| Crystal | Space group | Functional | Remark | Total magnetic moment [μB/formula unit] |
|---|---|---|---|---|
| Cs2KZn3As3 | P63/mcm | r²SCAN | - | 0.00 |
| PbCoCu2Se4 | Fmm2 | r²SCAN | another spin order may be lower | 2.41 |
| GdLaO3 | P3m1 | GGA-PBEsol | other calculations of this phase find no net moment | 7.0 |
| CsZnAlS3 | Amm2 | r²SCAN | - | 0.00 |
| Na4SiO4 | P-43n | HSE06 | - | 0.00 |
| Y2CrN | C2/m | GGA-PBEsol | another spin order may be lower | 3.20 |
| Mn2FePt2CoAl2 | P-4m2 | TM | another spin order may be lower | 9.00 |
| AlV3O6 | R-3 | r²SCAN | - | 0.00 |
| ScHSe | P-6m2 | r2SCAN+rVV10 | - | 0.00 |
| MnLa2As2S | Pmmn | r²SCAN | - | 0.00 |
| Sc4AsS3 | I4/mmm | r2SCAN+rVV10 | - | 0.00 |
| W4PtC3 | P-6m2 | r²SCAN | - | 0.00 |
| Cd4PtPd15 | P4/mmm | r²SCAN | the magnetic order is undecided | 1.66 |
| Mo3W5Na16O32 | P-43m | BEEF-vdW | - | 0.00 |
| ZnNiMnF6 | P42nm | r2SCAN+U | - | 3.00 |
| FeNb2S4 | P-3m1 | r2SCAN+rVV10 | - | 0.00 |